Calculated properties

AgAlGeSe₄ (I4̄, No. 82) / r²SCAN / unit cell volume (Z = 2): 355.9 Å³
GeSi₂ (P2₁/m, No. 11) / SevenNet-0 (machine-learned potential) / conventional cell volume (12 atoms): 256.4 Å³
Mo₃Ir₃Pt (P6₃/m, No. 176) / r2SCAN+rVV10 / unit cell volume (14 atoms): 205.5 Å³
TaNi5 (Cmmm) / PET-OMat-S (machine-learned potential) / unit cell volume (12 atoms): 141.6 Å³ / volume per atom: 11.80 Å³
CaBe₂N₂ (P3̄m1, No. 164) / HSE / conventional cell volume: 45.20 Å³ / number of atoms in the cell: 5
HfNb₃O₈ (C2/m, No. 12) / GGA-PBE / unit cell volume (24 atoms): 292.9 Å³ / volume per atom: 12.20 Å³
LaPd₂Cu (I4/mmm, No. 139) / r²SCAN / cell volume: 148.8 Å³ / number of atoms in the cell: 8
beta-Mn₂GeO₄ / r²SCAN / cell volume: 634.5 Å³ / number of formula units Z: 8
CsTlTcFCl₅ (P4mm, No. 99) / r²SCAN / unit cell volume (Z = 2): 490.5 Å³
Ti₄Pt₂Si₃Ge (Amm2, No. 38) / GGA-PBEsol / cell volume V: 294.4 Å³ / number of atoms in the cell: 20
Ag₂CdSnSSe₃ (Cm, No. 8) / r²SCAN / cell volume V (Z = 2): 433.4 Å³
TaZnGaAl (I-4m2) / MACE-MPA-0 (machine-learned potential) / unit cell volume (8 atoms): 123.1 Å³
epsilon-FeSi (P2₁3, No. 198) / GGA-PBEsol / cell volume V (Z = 4): 85.53 Å³
Pb₂SnF₆ (C2/m, No. 12) / GGA-PBE / volume of the conventional unit cell: 683.3 Å³ / number of formula units Z: 4
Y₂Hf₄O₅N₄ (C2/m, No. 12) / r2SCAN+rVV10 / unit cell volume (30 atoms): 373.5 Å³
NbCrAlC (P6₃mc, No. 186) / GGA-PBEsol / conventional cell volume (Z = 2): 100.8 Å³